Computed values

1. NaLaCo4B4 (#123): DFT-r2SCAN net moment 0.00 μB/atom
2. YMgNi4 (F-43m): DFT-r2SCAN (remark: the magnetic order is undecided) net moment 0.08 μB/atom
3. Tl2TeSe2 (Imm2): r2SCAN+rVV10 net moment 0.00 μB/atom
4. K2MnI6 (P21/c): DFT-PBE net moment 0.00 μB/atom
5. MAB phase Mn2AlB2 (Cmmm): DFT-r2SCAN net moment 0.00 μB/atom
6. LaPtGeSi2 (#129): DFT-PBEsol net moment 0.00 μB/atom
7. La4RuBrCl3 (#2): HSEsol net moment 0.00 μB/atom
8. La4Sn2BrCl3 (#156): r2SCAN+rVV10 net moment 0.00 μB/atom